Calculated properties

[DFT-PBEsol] Pt4Ta (I4/m, #87): volume of the unit cell (Z = 2) = 153.4 Å³
[PET-OMat-S (machine-learned potential)] NiAs-type MoN (P6_3/mmc, #194): volume of the unit cell (Z = 2) = 40.17 Å³
[DFT-PBE] HfTiC2 (P4/mmm): volume of the unit cell = 45.89 Å³, number of atoms in the cell = 4
[DFT-PBEsol] Sc6Ga2O (Fm-3m): volume of the unit cell (Z = 4) = 650.0 Å³
[PET-MAD-S 1.6 (machine-learned potential)] TiW2Ta2C5 (I4/mmm, #139): volume of the unit cell (20 atoms) = 212.0 Å³, volume per atom = 10.60 Å³
[r2SCAN+rVV10] BeCd3S3Te (R3m, #160): volume of the unit cell (hexagonal axes) = 576.0 Å³, number of formula units Z = 3
[PET-OMat-S (machine-learned potential)] Al4Pd5Lu (P4/mmm, #123): volume of the unit cell = 156.2 Å³, number of formula units Z = 1
[HSEsol] Cu2ZrP2 (P-3m1, #164): volume of the unit cell = 75.50 Å³, number of formula units Z = 1, volume per atom = 15.10 Å³
[DFT (r2SCAN)] gamma2-Mn5Al8 (R3m): volume of the unit cell (hexagonal axes, 78 atoms) = 1129 Å³
[DFT-PBEsol] spinel GeFe2O4: volume of the unit cell (Z = 8) = 581.0 Å³
[DFT-PBEsol] Y2SeSTe (Imm2, #44): volume of the unit cell (10 atoms) = 299.8 Å³
[DFT (r2SCAN)] AgCuCaSi2 (I-4m2, #119): volume of the unit cell (Z = 2) = 175.9 Å³
[DFT (r2SCAN)] CuInGeTe3Se (P1): volume of the unit cell (Z = 1) = 208.3 Å³
[MACE-MPA-0 (machine-learned potential)] Hg6Mg2Sr (Immm, #71) (remark: doubtful: it relaxed to a cell whose proportions differ from the given one's by over 8%): volume of the unit cell = 459.8 Å³, number of atoms in the cell = 18
[DFT-PBEsol] VNbO5 (Ama2, #40): volume of the unit cell (28 atoms) = 567.2 Å³
[EAM (force field)] PdAu2 (Cmcm): volume of the unit cell (12 atoms) = 194.5 Å³